First-principles data

* rhombohedral Li₄SrP₂ (space group R-3m): r2SCAN with spin–orbit coupling undoped Seebeck coefficient (900 K) -196 μV/K
* monoclinic FeThCl₆ (space group C2/c): hybrid DFT (HSE06) computed least direct gap 3.79 eV, computed band gap with spin-orbit coupling 3.77 eV
* Ba2PtSi3 (space group Fmmm): DFT (r2SCAN) mean Bader basin volume (Ba) 27.0 Å³, mean Bader basin volume (Pt) 30.0 Å³, mean Bader basin volume (Si) 23.1 Å³
* orthorhombic SnBi (space group Imm2): r2SCAN+rVV10 electrons per atom (filled shells, Sn 5s) 1.7, band centre from the Fermi level (filled shells, Sn 5s) -6.74 eV, electrons per atom (filled shells, Sn 5p) 2.3, band centre from the Fermi level (filled shells, Sn 5p) -2.94 eV, electrons per atom (filled shells, Bi 6s) 1.8, band centre from the Fermi level (filled shells, Bi 6s) -10.89 eV
* rhombohedral C₂₁H₂₁ClO₃Sn (space group R3): r2SCAN+rVV10 energy above hull 231 meV/atom, cohesive energy 4.90 eV/atom, density 1.67 g/cm³, formation energy with spin-orbit coupling -0.125 eV/atom
* rhombohedral diyttrium carbide (0001) on top of fcc copper(110): r2SCAN+rVV10 work of separation 2.74 J/m², shortest distance across 2.64 Å, contact potential -0.501 eV
* tetragonal BaIr₂BP (space group I4mm): DFT (r2SCAN) interband ε2 (0.5 eV) 7.5, interband ε2 (0.75 eV) 14, interband ε2 (1 eV) 15, interband ε2 (1.25 eV) 19, interband ε2 (1.5 eV) 22, interband ε2 (2 eV) 12
* trigonal Al₂BPAs₂ (space group P3m1), at 9 GPa: DFT (PBEsol) (remark: without LO-TO splitting) highest zone-center phonon 679 cm⁻¹